Crystal; Symmetry; Case; Theory; Result
In0.3125Al0.6875As0.1875Sb0.8125/GaSb interface, strained to InAs (110); -; -; HSE06+SOC; "electron barrier from the first layer into the second -0.279 eV; hole barrier from the first layer into the second -0.308 eV; theoretical first layer's gap 1.21 eV; theoretical second layer's gap 0.619 eV"
Hf2SnS2Se4; P3m1, No. 156; [11-20] axis strained uniaxially by +1%; HSE06+D3(BJ); lowest optical phonon at the zone centre (negative if imaginary) 22.24 cm⁻¹
NaZn9Ga2; I41/amd, No. 141; (301) face; r²SCAN; surface energy 0.81 J/m2
Y2Pt2Ge; C2/c, No. 15; -; r²SCAN; "field gradient Vzz (Y) 4.42 ×10²¹ V/m²; field gradient's asymmetry (Y) 0.91; field gradient Vzz (Ge) 3.56 ×10²¹ V/m²; field gradient's asymmetry (Ge) 0.31; quadrupole coupling size (Ge) 16.9 MHz; highest NQR line (Ge) 2.79 MHz"
La6N3S4Cl; Pnma; -; r²SCAN; distance to the next valence band 0.00 eV
C8H18N2Te4; C2/m, No. 12; -; r²SCAN+D3(BJ); "lattice constant a 15.95 Å; lattice constant b 7.488 Å; lattice constant c 7.424 Å; density 2.449 g/cm³; mean distance to the nearest neighbour 1.229 Å; β of the conventional cell 93.30 °"
Bi2CoRuO8; Cmmm; -; r²SCAN+U; largest spin moment within a sphere 2.51 μB
CuPd(110) in contact with YAlO3(100); -; -; r²SCAN+rVV10; spacing 2.05 Å